r2SCAN+rVV10 gives In<sub>3</sub>Sc<sub>7</sub> [Cmmm, no. 65] a M<sub>tot</sub> per f.u. of 0.00 μB.
r2SCAN+U gives FeRhF8 [C2/m] a total spin moment of 3.0 μB per formula unit.
r²SCAN gives Tl<sub>2</sub>Cs<sub>4</sub>O [R-3m, no. 166] a magnetic moment of 0.67 μB/formula unit.
r2SCAN+U gives V<sub>2</sub>Ti<sub>2</sub>O<sub>7</sub> [C2/m, no. 12] a total spin moment of 0.00 μB per formula unit.
r²SCAN gives Ag<sub>3</sub>CoSr<sub>4</sub> [R-3m, no. 166] (remark: not the ground state) a total spin moment per formula unit of 1.56 μB.
r2SCAN+U predicts that AlCoBe<sub>3</sub>LaO<sub>7</sub> [P31c, no. 159] has a magnetic moment of 0.00 μB/formula unit.
GGA-PBE gives CuPtLaGe<sub>2</sub> [P4/nmm, no. 129] a magnetic moment of 0.00 μB/formula unit.
r²SCAN predicts that Ba2Cr5O10 [C2/m] (remark: the magnetic order is undecided) has a magnetic moment per formula unit of 8.00 μB.
r2SCAN+rVV10 gives TlMoO3 [Pm-3m] a total magnetic moment of 0.00 μB/formula unit.
r²SCAN predicts that ZnSc<sub>4</sub>C<sub>2</sub>Sb [P-6m2, no. 187] has a magnetic moment of 1.13 μB/formula unit.
r²SCAN predicts that BaSc2Se4 [Pnma] has a total spin moment of 0.00 μB/formula unit.
r2SCAN+rVV10 gives Bi<sub>3</sub>LaTe<sub>6</sub> [P2<sub>1</sub>/m, no. 11] a magnetic moment per formula unit of 0.00 μB.
r²SCAN gives Ti<sub>2</sub>CrO<sub>6</sub> [Pmma, no. 51] (remark: the magnetic order is undecided) a net magnetic moment of 2.00 μB per formula unit.
MVS gives NiCoCaGe<sub>2</sub> [I-4m2, no. 119] (remark: other calculations of this phase find no net moment) a total spin moment per formula unit of 1.36 μB.
r²SCAN predicts that CuNiSb<sub>2</sub> [P-3m1, no. 164] has a total spin moment of 0.00 μB/formula unit.
LDA predicts that Fe5Ga3 [Cmmm] has a magnetic moment per formula unit of 9.34 μB.
r2SCAN+rVV10 gives NaOH·4H<sub>2</sub>O [Amm2, no. 38] a magnetic moment of 0.00 μB per formula unit.
GGA-PBEsol predicts that Cu<sub>3</sub>S<sub>2</sub> [R3m, no. 160] has a net moment of 0.00 μB/formula unit.
HSE06 gives La<sub>3</sub>CsP<sub>2</sub>Se<sub>2</sub> [R-3m, no. 166] a magnetic moment of 0.00 μB/formula unit.
rVV10+SOC gives GeTiTe<sub>3</sub> [R-3, no. 148] a M<sub>tot</sub> per f.u. of 0.21 μB.
r²SCAN predicts that BeNb<sub>2</sub>Ta<sub>2</sub>B<sub>3</sub> [Pmm2, no. 25] has a total spin moment of 0.00 μB per formula unit.
r2SCAN+rVV10 predicts that CuAgCo<sub>2</sub> [R3m, no. 160] (remark: another spin order may be lower) has a magnetic moment per formula unit of 3.67 μB.
r²SCAN predicts that PbPtS2 [P4bm] has a total magnetic moment of 0.00 μB per formula unit.
r2SCAN+rVV10 gives PdSr<sub>4</sub>Se<sub>3</sub> [Pm-3m, no. 221] a total spin moment of 0.00 μB per formula unit.
r²SCAN predicts that Ba2Mg12Ru3Sn2 [R-3m] has a total spin moment of 3.57 μB per formula unit.
PBE+U gives Ag<sub>2</sub>Pd<sub>4</sub>Eu<sub>3</sub>Sb<sub>5</sub> [Pmmn, no. 59] (remark: another spin order may be lower) a total spin moment of 21.39 μB/formula unit.
r²SCAN gives Zn<sub>4</sub>CdO<sub>5</sub> [Cmc2<sub>1</sub>, no. 36] a total spin moment per formula unit of 0.00 μB.
r2SCAN+U gives V<sub>2</sub>OF<sub>5</sub> [Pc, no. 7] a magnetic moment of 3.00 μB/formula unit.
vdW-DF-cx predicts that Co<sub>5</sub>IrSc<sub>6</sub> [Cmmm, no. 65] has a magnetic moment of 0.44 μB per formula unit.
r2SCAN+U predicts that Ce<sub>4</sub>CaNa<sub>4</sub>Rb<sub>7</sub>F<sub>24</sub> [P1, no. 1] (remark: the magnetic order is undecided) has a net magnetic moment of 5.00 μB/formula unit.
r2SCAN+rVV10 gives Co<sub>2</sub>Fe<sub>8</sub>Si [C2/m, no. 12] a magnetic moment per formula unit of 24.21 μB.
r2SCAN+U+rVV10 gives Cr2Ta2O11 [R-3m] a total magnetic moment of 0.00 μB per formula unit.